Calculated properties

Nb2P (space group Pmma) by r2SCAN meta-GGA -> Nb 4d projected DOS at the Fermi level (states/eV per Nb atom) 0.54, P 3p projected DOS at the Fermi level (states/eV per P atom) 0.070
Zr3Cu4P2 (space group P-62m) by r2SCAN meta-GGA -> C11 247 GPa, C12 92.5 GPa, C13 130 GPa, C33 237 GPa, C44 117 GPa
BaSiO3 (space group P-1) by r2SCAN meta-GGA -> mass density 4.37 g/cm3, decomposition energy (negative if stable) 28 meV atom⁻¹, cohesion energy 6.26 eV per atom; vs expt.: BaSiO3 (orthorhombic, P212121): density = 4.399 g/cm³ (298 K)
CuAgV2O6 (space group R3) by DFT-LDA -> formation energy -1.9 eV per atom
Ca2TaN3(100) surface (space group Cmc21), Ca termination above N by r2SCAN meta-GGA -> Δz of surface Ca (positive away from the slab center) -0.05 angstrom
amorphous 47.1Ta2O5-26.5SiO2-17.6HfO2-8.8TiO2 (mol%) by r2SCAN meta-GGA (remark: a learned potential made the glass) -> dielectric constant κ (static) 14.137
BaPd4In6 (space group I-42m) by r2SCAN meta-GGA -> ⟨V_Bader⟩(Ba) 26.0 Å³, ⟨V_Bader⟩(Pd) 21.4 Å³, ⟨V_Bader⟩(In) 23.5 Å³
TiGeO4 (space group I-4m2), +2% biaxial strain in the (001) plane, other dimensions held by PET-OMAD-S (machine-learned potential) -> E_strain 11.62 meV atom⁻¹, mean in-plane stress σ∥ (positive = tensile) 7.952 GPa
K2AuP (space group Cmcm), gold self-interstitial (Au(i)) by HSE06 hybrid DFT -> donor level (0/+1) above Ev 1.46 eV, donor level (0/+1) below Ec 0.04 eV
IrPt2 (space group I4/mmm) by r2SCAN meta-GGA -> density of electronic states at εF 1.74 per eV per atom
RbNaReH9 (space group Pnma) by r2SCAN meta-GGA -> formation energy -0.3 eV per atom
Ba2NbWO6 (space group Fm-3m) by r2SCAN+U and HSE06 -> static k value 24
Cmc21 MoP2(010) on Pmn21 Cu2CdSiSe4(110) by r2SCAN+rVV10 -> shortest film–substrate distance 2.20 angstrom, interface dipole 0.12 eV
Mn2CoPt8 (space group C2/m) by r2SCAN meta-GGA -> manganese electric field gradient (Vzz) -1.80 ×10²¹ V/m², asymmetry parameter η of the Mn EFG tensor 0.15, absolute value of eQV_zz/h at the manganese nucleus 14.4 MHz, highest Mn NQR frequency 4.30 MHz, cobalt electric field gradient (Vzz) 4.24 ×10²¹ V/m²
YAm6O12 (space group R-3) by r2SCAN meta-GGA -> atomic volume 15 A^3/atom
Ag4SrP2 (space group R-3m) by GGA-PBEsol (remark: without LO-TO splitting) -> highest optical phonon frequency at Γ 236 cm⁻¹